Simulation summary

ML Bi2Se3 on a TaSe2 electrode / r2SCAN+rVV10 / energy per unit area to separate the interface into unrelaxed slabs: 0.265 J/m2 / monolayer–substrate separation: 3.32 Å / contact work function: 5.61 eV / E_vac(with sheet) − E_vac(without sheet): -0.120 eV
Bi2O2Se (space group I4/mmm), +2% biaxial strain in the (100) plane / r2SCAN meta-GGA (remark: without LO-TO splitting) / top zone-centre optical mode: 425 cm^-1
CdIn2GeN4 (space group I-42m), at 300 K / r2SCAN meta-GGA / phonon thermal conductivity in the a direction inside one 100 nm grain: 13 W/(m·K) / intragrain lattice thermal conductivity along b for a grain size of 100 nm: 13 W/(m·K) / lattice contribution to the thermal conductivity along c within one grain of size 100 nm: 11 W/(m·K)
Mn2CoGa (space group F-43m), +0.8% biaxial strain in the (111) plane / r2SCAN meta-GGA / lowest Γ-point phonon frequency excluding acoustic modes (imaginary reported as negative): 162.5 cm^-1
KLiSi2O5 (space group P21) / r2SCAN meta-GGA / electron Fröhlich coupling constant: 3.42 / electron polaron binding energy: 181 meV / electron effective mass including polaronic renormalisation: 1.1 m0 / effective longitudinal optical phonon frequency: 51 meV
KY4Bi2Te3 (space group R-3m) / r2SCAN+rVV10 / E_f: -1.4 eV/atom
Sc2Rh3In (space group P-3m1) / r2SCAN meta-GGA / theoretical density: 8.67 g/cm^3 / signed distance to the hull of all other phases (positive above): 8 meV per atom / cohesive energy of the solid: 5.43 eV/atom / total DOS at the Fermi energy: 0.188 per eV per atom
Y2NiSn6 (space group Cmmm) / r2SCAN meta-GGA / interband contribution to ε2 at 3 eV: 18 / interband contribution to ε2 at 5 eV: 7.5
Y3Ni2Cu9 (space group Immm) / r2SCAN meta-GGA / real permittivity ε′ at 633 nm: -9.1 / Im(ε) at 633 nm: 17
BeZn4S5 (space group R3m) / r2SCAN meta-GGA / theoretical direct gap Eg,dir: 3.061 eV
cuprite Cu2O (110)/orthorhombic InOF (101) junction / r2SCAN+rVV10 / shortest nearest-neighbour distance across the interface: 1.84 Å
ThIBr3 (space group C2/m) / r2SCAN+rVV10 / electron effective mass me* at 9° from c: 1.6 m0 / electron effective mass along the b axis: 6.6 m0 / electron effective mass at 9° from the normal to the bc plane: 7.2 m0
orthorhombic CaTiO3 (001)/fluorite CaF2 (110) interface / r2SCAN+rVV10 with HSE06 band edges / valence band offset Ev(CaTiO3) − Ev(CaF2): 2.15 eV / conduction band offset Ec(CaTiO3) − Ec(CaF2): -3.41 eV
Hf2ZrO3 (space group P-62m) / r2SCAN meta-GGA / magnetic moment: 0.0 μB/atom
CdZrO3 (space group R-3) / r2SCAN meta-GGA / theoretical density: 6.29 g/cm^3 / signed distance to the hull of all other phases (positive above): 35 meV per atom / cohesive energy of the solid: 5.77 eV/atom
AgRuF5 (space group C2/c) / HSE06 hybrid DFT / theoretical min. direct gap: 2.30 eV
Ti2Bi (space group I4/mmm) / r2SCAN meta-GGA / shear modulus: 34.1 GPa / modulus of elasticity in tension: 88.8 GPa / Poisson's ratio ν: 0.30 / theoretical density: 7.83 g/cm^3 / inverse volume compressibility: 74.2 GPa / elastic anisotropy (universal index): 0.48
Mg3Ir2Ga7 (space group C2/c) / r2SCAN meta-GGA / electronic density of states N(EF) with SO coupling: 0.34 per eV per atom
ordered Rb2Te0.5Se0.5 (space group P4/mmm) / DFT-LDA / modulus of rigidity (Hill average): 6.50 GPa / isotropic Young's modulus in the Voigt–Reuss–Hill (VRH) scheme: 17.22 GPa / C11: 24.72 GPa / C12: 12.57 GPa / C13: 11.73 GPa
MoNi6Cu (space group P4/mmm) / r2SCAN meta-GGA / incompressibility: 229 GPa
Ni3Zn (space group Pmmn) / r2SCAN meta-GGA / magnetic moment: 0.4 μB/atom
Sc2Zr3Ge4 (space group P21/c) / r2SCAN meta-GGA / E_f: -0.9 eV/atom
SrCaRu2Pb4O12 (space group P-1) / AM05 / N(E) within ~0.4 eV of EF: 0.419 states/eV per atom / spin polarization around the Fermi energy: 8.90 % / maximum atom-resolved spin moment: 0.999 μB
Cs2NaGeSb2 (space group Ibam) / r2SCAN+rVV10 / reflectance at 450 nm: 34 % / reflectance at 550 nm: 33 % / reflectance at 633 nm: 30 % / reflectance at 650 nm: 28 %